compound; space group; functional; mean Bader basin volume (Pd) [Å³]; mean Bader basin volume (Cu) [Å³]; mean Bader basin volume (Au) [Å³]
Pd5CuAu6; Cmmm, #65; DFT (r2SCAN); 15.0; 11.1; 17.7